DFT results

GeGaBiS (P3m1)
functional: rev-vdW-DF2
cell volume (Z = 1): 107.3 Å³
volume per atom: 26.82 Å³

Be<sub>2</sub>Cd<sub>4</sub>Se<sub>3</sub>Te<sub>3</sub> (P3m1)
functional: LDA
cell volume: 312.4 Å³
number of formula units Z: 1
volume per atom: 26.03 Å³

SnAs (P6<sub>3</sub>/mmc)
functional: rMS-RPBEl
cell volume: 116.0 Å³
number of atoms in the cell: 4

V3Rh (Pm-3n)
functional: GGA-PBE
cell volume: 108.8 Å³
number of atoms in the cell: 8

Y<sub>2</sub>CrRu<sub>2</sub> (Immm)
functional: GGA-PBEsol
cell volume (Z = 2): 188.1 Å³

ScNbN<sub>2</sub> (P6<sub>3</sub>/mmc)
functional: r²SCAN
cell volume (Z = 2): 86.40 Å³

Rh<sub>5</sub>Pt (P4/mmm)
functional: SevenNet-l3i5 (machine-learned potential)
cell volume: 86.54 Å³
number of atoms in the cell: 6

ScGaS3 (P31c)
functional: r²SCAN+rVV10
cell volume: 1535 Å³
number of atoms in the cell: 70

In<sub>2</sub>SeS (P-6m2)
functional: PBE+D3(BJ)
cell volume: 222.1 Å³
number of formula units Z: 2

YInAl2N4 (Pmmm)
functional: PET-MAD-S 1.6 (machine-learned potential)
cell volume: 90.29 Å³
number of atoms in the cell: 8

Li<sub>5</sub>Y<sub>3</sub> (Amm2)
functional: HSE03
remark: doubtful
cell volume: 408.2 Å³
number of atoms in the cell: 16

Ca<sub>4</sub>BiAsO (Cmcm)
functional: SevenNet-l3i5+D3(BJ) (machine-learned potential)
cell volume (Z = 4): 680.8 Å³

Co<sub>3</sub>Pd<sub>2</sub> (C2/m)
functional: GGA-PBEsol
cell volume: 122.3 Å³
number of atoms in the cell: 10

LiPt (P-6m2)
functional: CHGNet 0.3.0 (machine-learned potential)
cell volume: 28.17 Å³
number of formula units Z: 1

TaNbCN (P-6)
functional: PW91
cell volume (Z = 3): 144.8 Å³

NaNCO (R3m)
functional: vdW-DF2
cell volume (hexagonal axes, Z = 3): 172.2 Å³

BiInTe<sub>3</sub> (R3m)
functional: LDA
cell volume (hexagonal axes, Z = 3): 473.0 Å³

beta-pyrochlore RbOs<sub>2</sub>O<sub>6</sub>
functional: optB86b-vdW
cell volume: 1046 Å³
number of atoms in the cell: 72

CuAlO2 (I-42d)
functional: r²SCAN
cell volume: 174.7 Å³
number of formula units Z: 4

Mn<sub>2</sub>CoNi<sub>12</sub> (C2/m)
functional: MEAM (force field)
cell volume: 333.0 Å³
number of formula units Z: 2

Ge<sub>2</sub>N<sub>2</sub>O (Imm2)
functional: SevenNet-l3i5 (machine-learned potential)
cell volume (10 atoms): 142.0 Å³

Lu<sub>2</sub>O<sub>2</sub>Se (P-3m1)
functional: HSEsol
cell volume: 79.46 Å³
number of atoms in the cell: 5

Pd<sub>5</sub>PtGe<sub>3</sub> (Amm2)
functional: PET-OMat-S (machine-learned potential)
cell volume (18 atoms): 280.0 Å³

InAlS<sub>3</sub> (R3c)
functional: LDA
cell volume (hexagonal axes): 564.0 Å³
number of formula units Z: 6